Computed values

compound, symmetry, theory, result
IrS2, Pa-3, r²SCAN, unit cell volume 186.8 Å³; number of atoms in the cell 12
Ag2AuF, R3m, r²SCAN, volume of the conventional unit cell (hexagonal axes) 185.4 Å³; number of formula units Z 3; volume per atom 15.45 Å³
LaCs3F6, Fm-3m, r²SCAN, unit cell volume (Z = 4) 1071 Å³
MgV2S2O4, C2/m, PET-OMAD-S (machine-learned potential), unit cell volume 275.9 Å³; number of formula units Z 2
TaIrTi8O20, I-4, r²SCAN, unit-cell volume (Z = 2) 697.2 Å³
Zr3Sc5N8, R-3m, r²SCAN, "unit cell volume (hexagonal axes, 48 atoms) 557.8 Å³"
Fe3As, P63/mmc, GGA-PBEsol, cell volume (Z = 2) 91.49 Å³
Ni10O9, R-3m, r²SCAN, "cell volume (hexagonal axes, 57 atoms) 524.4 Å³; volume per atom 9.200 Å³"
half-Heusler PtScSb, -, PET-OMAD-S (machine-learned potential), conventional cell volume (Z = 4) 251.4 Å³
ZrHfS2Te2, Pm, PBE+D3(BJ), conventional cell volume 151.3 Å³; number of formula units Z 1; volume per atom 25.22 Å³
PoSe3, Im-3m, WC, volume of the conventional unit cell (Z = 2) 208.9 Å³; volume per atom 26.11 Å³
ZrC, P63/mmc, GGA-PBE, volume of the unit cell (Z = 2) 62.20 Å³; volume per atom 15.55 Å³